{"compound": "(10-11)-oriented Pd3Sr2Ge surface", "space_group": "R-3m, no. 166", "system": "terminated by half a layer of Pd over Sr", "method": "DFT-r2SCAN", "outer atoms move out from slab middle (Pd) [Å]": -0.44}
{"compound": "(010)-oriented cadmium germanium nitride surface", "space_group": "Pna2_1, no. 33", "system": "terminated by N over CdGe", "method": "DFT-r2SCAN", "outer atoms move out from slab middle (N) [Å]": 0.05}
{"compound": "Cs4MnAs2S8", "space_group": "P-1", "system": "(-111) surface, ending in S over 2 Cs", "method": "r2SCAN+rVV10", "outer atoms move out from slab middle (S) [Å]": 0.06}
{"compound": "CuS2", "space_group": "Pa-3", "system": "(100) surface, ending in S over Cu", "method": "DFT-r2SCAN", "outer atoms move out from slab middle (S) [Å]": 0.02}
{"compound": "(101)-oriented GaIrY surface", "space_group": "Pnma, no. 62", "system": "terminated by YIr over Y", "method": "DFT-r2SCAN", "outer atoms move out from slab middle (Y) [Å]": -0.10, "outer atoms move out from slab middle (Ir) [Å]": -0.34}
{"compound": "(0001)-oriented Zn2CaAs2 surface", "space_group": "P-3m1, no. 164", "system": "terminated by Zn over As", "method": "DFT-r2SCAN", "outer atoms move out from slab middle (Zn) [Å]": -0.27}
{"compound": "(21-30)-oriented 6H-zinc selenide surface", "space_group": "P6_3mc, no. 186", "system": "terminated by half a layer of ZnSe over ZnSe", "method": "DFT-r2SCAN", "outer atoms move out from slab middle (Zn) [Å]": -0.59, "outer atoms move out from slab middle (Se) [Å]": 0.09}
{"compound": "brookite TiO2", "space_group": "Pbca", "system": "(010) surface, ending in O over Ti", "method": "DFT-r2SCAN", "outer atoms move out from slab middle (O) [Å]": -0.09}